{"compound": "T2-phase B2GeTa5", "method": "DFT (r2SCAN)", "unscreened plasma energy of the conduction electrons [eV]": 3.56, "lowest bare plasma energy over all polarisations [eV]": 3.50, "lowest plasmon excitation energy [eV]": 22.44, "percentage of solar radiation absorbed by an opaque slab [%]": 46, "T_vis of a 10 nm film [%]": 24, "energy width ΔE of the hyperbolic window [eV]": 0.00}
{"compound": "Ta0.9Ca0.1O2.35/SiGe3 heterojunction", "method": "r2SCAN with hybrid band edges", "remark": "a learned potential made the glass; this method failed its lab check", "CBO (insulator minus the semiconductor) [eV]": 1.217, "VBO (barrier for holes from the semiconductor into the insulator) [eV]": 3.693}
{"compound": "Ag2CdSiS4", "space_group": "Pmn21", "method": "DFT (r2SCAN)", "electron effective mass m* [m_e]": 0.23}
{"compound": "Al2NRhTi3", "space_group": "No. 227", "method": "DFT (r2SCAN)", "remark": "metallic, and in good metals electrons carry most of the heat", "Pugh's ratio B/G": 1.63, "longitudinal wave speed cL [km/s]": 7.80, "transverse speed of sound [km/s]": 4.53, "average acoustic velocity [km/s]": 5.03, "Debye temp. [K]": 629, "κ_min [W/mK]": 1.7}
{"compound": "B6As", "space_group": "R-3m", "system": "N on As's site", "method": "r2SCAN with HSE06 band edges", "acceptor ionization energy (0/-1) [eV]": 2.41, "(0/-1) acceptor level below the conduction band [eV]": 0.99, "(-1/-2) double acceptor level above the valence band [eV]": 3.29, "(-1/-2) double acceptor level below the conduction band [eV]": 0.12}
{"compound": "Br4I2Rb2Te", "space_group": "No. 12", "method": "optB86b-vdW", "direction-averaged hole mass mh (harmonic mean) [m_e]": 1.193}
{"compound": "ordered Mg0.2Hg0.8Te", "space_group": "No. 119", "method": "r2SCAN+rVV10", "principal component of the electric field gradient at the magnesium site [×10²¹ V/m²]": 0.22, "EFG asymmetry parameter η at the Mg site": 0.00, "Mg quadrupolar coupling magnitude [MHz]": 1.07, "highest-frequency Mg NQR line [MHz]": 0.321}
{"compound": "ordered Mg0.5Cd0.5S0.75Se0.25", "space_group": "No. 35", "method": "GAM", "volume per atom [Å³/atom]": 25.9}
{"compound": "Ag3Si", "space_group": "No. 12", "method": "DFT-PBEsol", "bulk elastic modulus [GPa]": 117}
{"compound": "As2BCsK2", "space_group": "No. 15", "method": "r2SCAN+rVV10 shifted to the HSE06 gap", "long-wavelength index of refraction": 2.24, "clamped-ion dielectric permittivity ε(∞)": 5.00, "optical constant n at 589 nm": 2.56, "birefringence in the long-wavelength limit": 0.677, "optical anisotropy Δn (589 nm)": 1.132, "optical absorption edge at 1 μm⁻¹ (direct transitions only) [eV]": 2.58}
{"compound": "Cs2Sn(IO3)6", "space_group": "R-3", "method": "DFT (r2SCAN)", "Fröhlich α (electrons)": 3.89, "electron-polaron binding energy Eb [meV]": 144, "electron polaron mass [m_e]": 2.6, "hole Fröhlich coupling constant": 10.8, "mean longitudinal optical phonon energy [meV]": 35}
{"compound": "Sr2CaSe3", "space_group": "Immm", "system": "at 300 K", "method": "r2SCAN+rVV10", "phonon thermal conductivity (κph) [W/mK]": 9.3, "isotopically pure lattice thermal conductivity [W/mK]": 9.7, "κL at 100 nm grain size [W/mK]": 5.8, "thermal diffusivity α (lattice only) [mm²/s]": 6.7, "CV [MJ/(m³ K)]": 1.38, "heat-capacity-weighted anharmonic linewidth-to-frequency ratio in percent": 0.83}